DFT results

crystal & symmetry & method & remark & result \\
\hline
Pb2HfSnO6 & P4/mmm & DFT (PBEsol) & - & unit cell volume (Z = 1) 136.9 Å³ \\
ZrB$_{12}$ & No. 225 & DFT (PBEsol) & - & conventional cell volume 399.4 Å³; number of atoms in the cell 52 \\
Cs$_{2}$MgC$_{2}$O$_{6}$ & No. 166 & PBEsol0 & doubtful: it relaxed to a cell whose proportions differ from the given one's by over 8% & conventional cell volume (hexagonal axes) 504.9 Å³; number of formula units Z 3 \\
Bi$_{6}$Cu$_{3}$S$_{10}$I & No. 62 & rev-vdW-DF2 & - & conventional cell volume 1913 Å³; number of atoms in the cell 80 \\
LiOsO$_{3}$ & No. 167 & r2SCAN meta-GGA & - & volume of the unit cell (hexagonal axes) 293.1 Å³; number of formula units Z 6 \\
KAgSe & No. 129 & HSE06 hybrid DFT & - & unit-cell volume (Z = 2) 158.8 Å³ \\
MgCdMn$_{4}$S$_{2}$Se$_{4}$ & No. 1 & DFT (PBEsol) & not the ground state & volume of the unit cell (12 atoms) 290.0 Å³ \\
Sr$_{2}$HfZrO$_{6}$ & No. 123 & MACE-MPA-0 (machine-learned potential) & - & unit cell volume 144.9 Å³; number of formula units Z 1; volume per atom 14.49 Å³ \\
Sc$_{6}$SnGeS$_{4}$ & No. 12 & DFT (PBEsol) & - & unit cell volume 446.6 Å³; number of atoms in the cell 24; volume per atom 18.61 Å³ \\
Zr3Si2B4 & Immm & DFT (PBE) & - & unit cell volume 231.5 Å³; number of atoms in the cell 18; volume per atom 12.86 Å³ \\
Hf$_{2}$TiZrN$_{4}$ & No. 10 & DFT (PBEsol) & - & unit cell volume 88.38 Å³; number of atoms in the cell 8 \\
PbInFeF$_{6}$ & No. 156 & DFT (PBEsol) & - & unit cell volume 133.3 Å³; number of atoms in the cell 9; volume per atom 14.81 Å³ \\